DFT results

[r²SCAN] Zr3Ti2Al3 [P63/mcm]: size of the Ti NMR quadrupolar coupling CQ = 8.76 MHz, highest Ti NQR frequency = 1.88 MHz, main component Vzz of the EFG tensor at Al = 1.82 ×10²¹ V/m², electric field gradient asymmetry η at the aluminum nucleus = 0.17, size of the Al NMR quadrupolar coupling CQ = 6.46 MHz, highest Al NQR frequency = 1.93 MHz
[HSE06] orthorhombic K₂LiVO₄ [Cmc2₁, no. 36]: theoretical bandgap energy = 5.60 eV
[r2SCAN+U] monoclinic K₄Fe₂O₅ [P2₁/c, no. 14]: main component Vzz of the EFG tensor at Fe = -4.62 ×10²¹ V/m², electric field gradient asymmetry η at the iron nucleus = 0.78
[r2SCAN+rVV10] monoclinic Tl₂PbPaBr₈ [P2/m, no. 10]: valence band edge splitting ΔEv between spin channels = 1.17 eV, fully spin-polarised energy range at the bottom of the conduction band = 0.34 eV
[r2SCAN+rVV10] melt-quenched amorphous SiN₀.₀₅₃ (2.297 g/cc) (remark: a learned potential made the glass; this method failed its lab check; its conductivities tend to be low): thermal conductivity (Allen-Feldman, 100 K) = 0.471 W m-1 K-1, thermal conductivity (Allen-Feldman, 150 K) = 0.620 W m-1 K-1, thermal conductivity (Allen-Feldman, 200 K) = 0.704 W m-1 K-1, thermal conductivity (Allen-Feldman, 250 K) = 0.753 W m-1 K-1, thermal conductivity (Allen-Feldman, 400 K) = 0.817 W m-1 K-1, thermal conductivity (Allen-Feldman, 500 K) = 0.834 W m-1 K-1
[r²SCAN] Ni3V2O8 [R-3m], (0001) surface: surface energy γ = 0.96 J m⁻²
[r2SCAN+rVV10] tetragonal KBrF [I4/mmm, no. 139]: volume per atom = 23.1 Å³ per atom
[HSEsol] MgSc3In2, (10-10) film, about 9 Å thick ({211} on the underlying cubic axes), with Ga for the outermost In: D(E) averaged from about 0.2 eV below to about 0.2 eV above EF = 0.690 states/eV per atom
[PBEsol] tetragonal Nb₂Cu [P4/nmm, no. 129], on the lattice of Nb2Au: ρ0 × λ (∥ c) = 14.42 10⁻¹⁶ Ω m²
[PET-OMAD-S (machine-learned potential)] tetragonal PbMg₂H₆ [P4/mmm, no. 123]: volume per atom = 12.5 Å³ per atom
[PBEsol] InNbO4 [F-43m], on the lattice of YNbO4: softest optical mode frequency at q = 0 (negative if unstable) = 138.2 cm-1, mean clamped-ion dielectric constant = 2.444, polarization-averaged long-wavelength refractive index = 1.563, birefringence n∥ − n⊥ relative to the optic axis = 0.000
[r²SCAN] tetragonal TcAl₂ [I4/mmm, no. 139]: theoretical bandgap energy = 0.00 eV